## AlIn₂MoO₆ (R3)
r2SCAN+U results
n(In 5s) per atom summed over filled states: 0.6
DOS-weighted average of E − E_VBM over occupied In 5s states: -6.05 eV
n(In 5p) per atom summed over filled states: 0.7
DOS-weighted average of E − E_VBM over occupied In 5p states: -4.43 eV
n(Al 3p) per atom summed over filled states: 0.6
DOS-weighted average of E − E_VBM over occupied Al 3p states: -4.91 eV

## LaTiSe3 (Pnma)
r2SCAN results
magnitude of C_Q(Ti): 26.0 MHz
frequency of the uppermost Ti NQR line: 5.57 MHz

## Mn3Co3Pt2Ni2 (P4mm)
PBEsol results
volume: 12.2 Å³ per atom

## ZnSnP₂(110)/GaAs(110) interface
r2SCAN+rVV10 with HSE06 band edges results
VBM of the film relative to the substrate: -0.376 eV
CBM of the film relative to the substrate: 0.0349 eV
expt.: the interface of GaAs with ZnSnP2: valence band offset 0.13 eV (GaAs's edge is the higher, staggered gaps), conduction band offset 0.03 eV (in size, staggered gaps)